Simulation summary

ruthenarsenite (RuAs) was studied in r²SCAN, where its nearest neighbours (Ru–As) equals 2.45 Å.
Within r²SCAN, Al3 Rh1 S6 in R-3 is found to have a nearest neighbours (Al–S) of 2.38 Å and a nearest neighbours (Rh–S) of 2.40 Å.
Within r²SCAN, Am1 Ba3 O9 Sc2 in P-3m1 is found to have a nearest neighbours (Sc–O) of 2.03 Å, a nearest neighbours (Am–O) of 2.06 Å and a nearest neighbours (Ba–O) of 2.89 Å.
shandite Rh3Sn2S2 was studied in r²SCAN, where its nearest neighbours (Rh–S) equals 2.30 Å, its nearest neighbours (Rh–Sn) equals 2.76 Å and its nearest neighbours (Sn–S) equals 2.82 Å.
Sb2 Sr3 in P-3m1 was studied in r²SCAN+rVV10, where its nearest neighbours (Sr–Sb) equals 3.29 Å.
Within r²SCAN, Bi2B8O15 in P-1 is found to have a nearest neighbours (B–O) of 1.34 Å and a nearest neighbours (Bi–O) of 2.13 Å.
B1 V2 in Fddd was studied in r²SCAN, where its nearest neighbours (B–B) equals 2.19 Å and its nearest neighbours (V–B) equals 2.27 Å.
Within r²SCAN, Mg1 Pt2 in Cmcm is found to have a nearest neighbours (Mg–Pt) of 2.69 Å and a nearest neighbours (Pt–Pt) of 2.78 Å.
Within r²SCAN, CaPd2Au in R-3m is found to have a nearest neighbours (Pd–Pd) of 2.69 Å, a nearest neighbours (Pd–Au) of 2.71 Å, a nearest neighbours (Ca–Pd) of 3.08 Å and a nearest neighbours (Ca–Au) of 3.14 Å.
N8 Sc4 Ta1 Zr3 in R-3m was studied in r²SCAN, where its nearest neighbours (Ta–N) equals 2.22 Å, its nearest neighbours (Sc–N) equals 2.25 Å and its nearest neighbours (Zr–N) equals 2.26 Å.
Within r²SCAN+rVV10, C2H8Br2CdN4S2 in Pnma is found to have a nearest neighbours (N–H) of 1.01 Å, a nearest neighbours (C–N) of 1.32 Å, a nearest neighbours (C–S) of 1.72 Å, a nearest neighbours (H–Br) of 2.36 Å and a nearest neighbours (Cd–S) of 2.53 Å.
Within r²SCAN+rVV10, Cl6 Np1 Rb1 Sr1 in P-31c is found to have a nearest neighbours (Np–Cl) of 2.75 Å, a nearest neighbours (Sr–Cl) of 2.88 Å and a nearest neighbours (Rb–Cl) of 3.25 Å.
Cs2K3CuSb2 in R-3m was studied in r²SCAN+rVV10, where its nearest neighbours (Cu–Sb) equals 2.50 Å, its nearest neighbours (K–Sb) equals 3.50 Å, its nearest neighbours (Cs–Cu) equals 3.60 Å and its nearest neighbours (K–K) equals 3.77 Å.
Fe1 Rb2 Te2 in Ibam was studied in r²SCAN+rVV10, where its nearest neighbours (Fe–Te) equals 2.67 Å and its nearest neighbours (Rb–Te) equals 3.60 Å.
Within r²SCAN, Mg3 O6 Po1 in R-3 is found to have a nearest neighbours (Mg–O) of 2.03 Å and a nearest neighbours (Po–O) of 2.03 Å.
Within r²SCAN, Ag1 Rh2 Y3 in P4/mmm is found to have a nearest neighbours (Y–Rh) of 2.94 Å and a nearest neighbours (Y–Ag) of 3.14 Å.
Within r²SCAN+rVV10, Fr1 P1 Ra1 in Pnma is found to have a nearest neighbours (Ra–P) of 3.28 Å and a nearest neighbours (Fr–P) of 3.68 Å.
B1 N1 Ni1 Sc1 in P4/nmm was studied in r²SCAN, where its nearest neighbours (B–N) equals 1.44 Å, its nearest neighbours (Ni–B) equals 2.06 Å and its nearest neighbours (Sc–N) equals 2.14 Å.
Within r²SCAN+rVV10, Se4 Sn1 Tl4 in P21/c is found to have a nearest neighbours (Sn–Se) of 2.54 Å and a nearest neighbours (Tl–Se) of 3.05 Å.
Hf2SbSe2 in R-3m was studied in r²SCAN+rVV10, where its nearest neighbours (Hf–Se) equals 2.67 Å and its nearest neighbours (Hf–Sb) equals 2.88 Å.
Within r²SCAN, Al2 Ca1 Si2 Sr1 in P-3m1 is found to have a nearest neighbours (Al–Si) of 2.43 Å, a nearest neighbours (Ca–Si) of 3.27 Å and a nearest neighbours (Sr–Al) of 3.41 Å.
Within r²SCAN+rVV10, Li1 Na1 S4 W1 in Cmcm is found to have a nearest neighbours (W–S) of 2.18 Å, a nearest neighbours (Li–S) of 2.46 Å and a nearest neighbours (Na–S) of 2.83 Å.
Within r²SCAN, Li5 O5 Th1 in C2/m is found to have a nearest neighbours (Li–O) of 1.87 Å and a nearest neighbours (Th–O) of 2.19 Å.
Within r²SCAN+rVV10, Cs2LiTaSe4 in Fddd is found to have a nearest neighbours (Ta–Se) of 2.40 Å, a nearest neighbours (Li–Se) of 2.56 Å and a nearest neighbours (Cs–Se) of 3.70 Å.
Cs2SrH2Cl2 in I4/mmm was studied in r²SCAN+rVV10, where its nearest neighbours (Sr–H) equals 2.45 Å, its nearest neighbours (Sr–Cl) equals 2.88 Å and its nearest neighbours (Cs–Cl) equals 3.44 Å.
Ca1 In1 La2 in P4/mmm was studied in r²SCAN, where its nearest neighbours (Ca–La) equals 3.60 Å and its nearest neighbours (La–In) equals 3.60 Å.
Sb1 Se1 in P-3m1 was studied in r²SCAN+rVV10, where its nearest neighbours (Sb–Se) equals 2.80 Å and its nearest neighbours (Sb–Sb) equals 2.85 Å.
Within r²SCAN, Cu6 Rh1 Zn1 in P-6m2 is found to have a nearest neighbours (Cu–Cu) of 2.55 Å, a nearest neighbours (Cu–Zn) of 2.58 Å and a nearest neighbours (Rh–Cu) of 2.58 Å.
Ge1 Se2 Sn1 in P21/m was studied in r²SCAN+rVV10, where its nearest neighbours (Ge–Se) equals 2.57 Å and its nearest neighbours (Sn–Se) equals 2.74 Å.
Within r²SCAN, Ta5MnFe4 in P4/mmm is found to have a nearest neighbours (Ta–Fe) of 2.64 Å and a nearest neighbours (Ta–Mn) of 2.64 Å.
Ag1 Sr5 in C2/m was studied in r²SCAN, where its nearest neighbours (Sr–Ag) equals 3.24 Å and its nearest neighbours (Sr–Sr) equals 3.95 Å.
Within r²SCAN, C1 O3 Sr1 in C2/m is found to have a nearest neighbours (C–O) of 1.27 Å and a nearest neighbours (Sr–O) of 2.43 Å.